Computed values

r²SCAN+rVV10 shifted to the HSE06 gap run on C34H28O2 (P-1) finished: real part of the refractive index at 589 nm with the electric field 13° off the a axis = 1.75, RI at 589 nm (30° from the c axis) = 1.83, n (λ = 589 nm, E at 49° to b) = 1.96
r²SCAN run on ZrRh5In2 (I4/mmm) finished: enthalpy of formation = -0.54 eV per atom
r²SCAN+rVV10 run on Cu2ZnGaSi2P3S3 (P2) finished: modulus of rigidity = 49 GPa, Young's modulus E = 126 GPa
r²SCAN+rVV10 run on stack of two SiP monolayers (remark: this method failed a lab check: normal stiffness) finished: normal stiffness per unit area = 37.5 GPa/nm